* rock salt AsSc: r2SCAN (remark: without LO-TO splitting) maximum zone-center phonon frequency (no LO-TO splitting) 232 cm⁻¹
* Ba5SrO2(CO4)2 in C2: r2SCAN atomic volume 15.4 Å³/atom